First-principles data

When AgAuIn2Se4 [I-42m] is calculated with r2SCAN+rVV10, the Ag 4d projected DOS at the Fermi level (states/eV per Ag atom) is 0.006, the Au 5d projected DOS at the Fermi level (states/eV per Au atom) is 0.010, the In 5s projected DOS at the Fermi level (states/eV per In atom) is 0.00, the In 5p projected DOS at the Fermi level (states/eV per In atom) is 0.00 and the Se 4p projected DOS at the Fermi level (states/eV per Se atom) is 0.009.
When Np2Pd2In [P4/mbm] is calculated with r2SCAN meta-GGA, the Np 6d projected DOS at the Fermi level (states/eV per Np atom) is 0.52, the Np 5f projected DOS at the Fermi level (states/eV per Np atom) is 0.35, the Pd 4d projected DOS at the Fermi level (states/eV per Pd atom) is 0.093, the In 5s projected DOS at the Fermi level (states/eV per In atom) is 0.024 and the In 5p projected DOS at the Fermi level (states/eV per In atom) is 0.45.
When Nb2Ni2In [P42/mnm] is calculated with r2SCAN meta-GGA, the Nb 4d projected DOS at the Fermi level (states/eV per Nb atom) is 0.84, the Ni 3d projected DOS at the Fermi level (states/eV per Ni atom) is 0.50, the In 5s projected DOS at the Fermi level (states/eV per In atom) is 0.012 and the In 5p projected DOS at the Fermi level (states/eV per In atom) is 0.076.
We ran r2SCAN+rVV10 on monoclinic SnIn2Se4 [C2/m] and found that its In 5s projected DOS at the Fermi level (states/eV per In atom) is 0.034, its In 5p projected DOS at the Fermi level (states/eV per In atom) is 0.003, its Sn 5s projected DOS at the Fermi level (states/eV per Sn atom) is 0.020, its Sn 5p projected DOS at the Fermi level (states/eV per Sn atom) is 0.043 and its Se 4p projected DOS at the Fermi level (states/eV per Se atom) is 0.028.
We ran r2SCAN meta-GGA on NiSnSe4 [Imma] and found that its Ni 3d projected DOS at the Fermi level (states/eV per Ni atom) is 0.15, its Sn 5s projected DOS at the Fermi level (states/eV per Sn atom) is 0.002, its Sn 5p projected DOS at the Fermi level (states/eV per Sn atom) is 0.014 and its Se 4p projected DOS at the Fermi level (states/eV per Se atom) is 0.25.
We ran r2SCAN meta-GGA on HfTiNbRh [P4mm] and found that its Hf 5d projected DOS at the Fermi level (states/eV per Hf atom) is 0.84, its Ti 3d projected DOS at the Fermi level (states/eV per Ti atom) is 1.16, its Nb 4d projected DOS at the Fermi level (states/eV per Nb atom) is 1.07 and its Rh 4d projected DOS at the Fermi level (states/eV per Rh atom) is 0.55.
We ran r2SCAN meta-GGA on tetragonal AgRhZr4 [P4/mmm] and found that its Zr 4d projected DOS at the Fermi level (states/eV per Zr atom) is 0.54, its Rh 4d projected DOS at the Fermi level (states/eV per Rh atom) is 0.65 and its Ag 4d projected DOS at the Fermi level (states/eV per Ag atom) is 0.049.
When orthorhombic GaAu3Sr2 [Fmmm] is calculated with r2SCAN meta-GGA, the Sr 4d projected DOS at the Fermi level (states/eV per Sr atom) is 0.52, the Au 5d projected DOS at the Fermi level (states/eV per Au atom) is 0.084, the Ga 4s projected DOS at the Fermi level (states/eV per Ga atom) is 0.059 and the Ga 4p projected DOS at the Fermi level (states/eV per Ga atom) is 1.27.
When tetragonal ZnRuY2 [P4/mmm] is calculated with r2SCAN meta-GGA, the Y 4d projected DOS at the Fermi level (states/eV per Y atom) is 0.64, the Ru 4d projected DOS at the Fermi level (states/eV per Ru atom) is 0.44 and the Zn 3d projected DOS at the Fermi level (states/eV per Zn atom) is 0.013.
We ran r2SCAN meta-GGA on orthorhombic Zn5NbHf6 [Immm] and found that its Hf 5d projected DOS at the Fermi level (states/eV per Hf atom) is 1.11, its Nb 4d projected DOS at the Fermi level (states/eV per Nb atom) is 0.89 and its Zn 3d projected DOS at the Fermi level (states/eV per Zn atom) is 0.022.
When Os3Sn7 [Im-3m] is calculated with r2SCAN meta-GGA, the Os 5d projected DOS at the Fermi level (states/eV per Os atom) is 0.74, the Sn 5s projected DOS at the Fermi level (states/eV per Sn atom) is 0.079 and the Sn 5p projected DOS at the Fermi level (states/eV per Sn atom) is 0.37.
We ran r2SCAN meta-GGA on orthorhombic In2RhSm [Cmcm] and found that its Sm 5d projected DOS at the Fermi level (states/eV per Sm atom) is 0.73, its Rh 4d projected DOS at the Fermi level (states/eV per Rh atom) is 0.37, its In 5s projected DOS at the Fermi level (states/eV per In atom) is 0.052 and its In 5p projected DOS at the Fermi level (states/eV per In atom) is 0.38.
When monoclinic Au3CsSi [C2/m] is calculated with r2SCAN meta-GGA, the Au 5d projected DOS at the Fermi level (states/eV per Au atom) is 0.066 and the Si 3p projected DOS at the Fermi level (states/eV per Si atom) is 0.45.
When tetragonal Ba5Ge2Si [I4/mcm] is calculated with r2SCAN meta-GGA, the Ba 5d projected DOS at the Fermi level (states/eV per Ba atom) is 0.31, the Ge 4s projected DOS at the Fermi level (states/eV per Ge atom) is 0.024, the Ge 4p projected DOS at the Fermi level (states/eV per Ge atom) is 0.26 and the Si 3p projected DOS at the Fermi level (states/eV per Si atom) is 0.11.
We ran r2SCAN meta-GGA on Ba8Rh3Ag2 [C2/m] and found that its Ba 5d projected DOS at the Fermi level (states/eV per Ba atom) is 0.52, its Rh 4d projected DOS at the Fermi level (states/eV per Rh atom) is 0.13 and its Ag 4d projected DOS at the Fermi level (states/eV per Ag atom) is 0.009.
When CrB [Pnma] is calculated with r2SCAN meta-GGA, the Cr 3d projected DOS at the Fermi level (states/eV per Cr atom) is 1.59 and the B 2p projected DOS at the Fermi level (states/eV per B atom) is 0.11.